Q: What does GGA-PBEsol give for F6ScY (Fm-3m)?
A: The lowest zone-center optical phonon frequency (negative if imaginary) is 28.79 cm-1, the direction-averaged optical dielectric constant is 2.106, the long-wavelength index of refraction (isotropic average) is 1.451 and the birefringence Δn (ne − no) is 0.000.

Task: estimate the GGA-PBEsol result for Ni4Sb4Ti2Zr (I-42m) (under +3% shear between [100] and [001]).
Answer: lowest zone-center optical phonon frequency (negative if imaginary) 102.1 cm-1

Task: estimate the GGA-PBEsol result for Al3Ga2N5 (R3m) (biaxial ε∥ = -3.6%, (0001) plane).
Answer: lowest zone-center optical phonon frequency (negative if imaginary) 91.48 cm-1, κl,avg (300 K) 148.1 W m⁻¹ K⁻¹, in-plane (⊥ c) lattice thermal conductivity at room temperature 180.9 W m⁻¹ K⁻¹ and κl,avg (300 K, no isotope scattering) 159.6 W m⁻¹ K⁻¹

Task: estimate the GGA-PBEsol result for Al2InNP2 (Imm2).
Answer: lowest zone-center optical phonon frequency (negative if imaginary) 121.9 cm-1

Q: What does r2SCAN meta-GGA give for KNO2 (potassium nitrite) (Cm)?
A: The lowest zone-center optical phonon frequency (negative if imaginary) is 93.03 cm-1.

Q: What does r2SCAN meta-GGA give for AgBr2Li4N (R-3m) (with the lattice vectors of NaLi4NBr2)?
A: The lowest zone-center optical phonon frequency (negative if imaginary) is 52.15 cm-1.

Q: What does PET-OMAD-S (machine-learned potential) give for Mo5Ta (Cmmm) (biaxial ε∥ = +1%, (001) plane)?
A: The lowest zone-center optical phonon frequency (negative if imaginary) is 152.7 cm-1.

Task: estimate the GGA-PBEsol result for Al2Ga2Mn3 (C2/m).
Answer: lowest zone-center optical phonon frequency (negative if imaginary) 133.4 cm-1

Task: estimate the HSE06 hybrid DFT result for Al8Nb2Ni (P4/mmm).
Answer: lowest zone-center optical phonon frequency (negative if imaginary) 119.1 cm-1

Q: What does HSE06 hybrid DFT give for NaAgF6 (R-3m) (at 1.5 GPa)?
A: The lowest zone-center optical phonon frequency (negative if imaginary) is -51.49 cm-1.

Task: estimate the PET-OMat-S (machine-learned potential) result for C3Ta2Zr2 (C2/m).
Answer: lowest zone-center optical phonon frequency (negative if imaginary) 127.4 cm-1

Q: What does GGA-PBEsol give for InAlN2 (Pmm2)?
A: The lowest zone-center optical phonon frequency (negative if imaginary) is 80.74 cm-1, the κl,avg (300 K) is 61.95 W m⁻¹ K⁻¹ and the κl,avg (300 K, no isotope scattering) is 62.37 W m⁻¹ K⁻¹.